We ran r2SCAN on brownmillerite Sr2In2O5 and found that its volume of the unit cell (36 atoms) is 561.6 Å³ and its volume per atom is 15.60 Å³.